Calculated properties

When Cs₃Bi in Fm-3m is calculated with r²SCAN, the unit cell volume is 824.3 Å³, the number of atoms in the cell is 16 and the volume per atom is 51.52 Å³.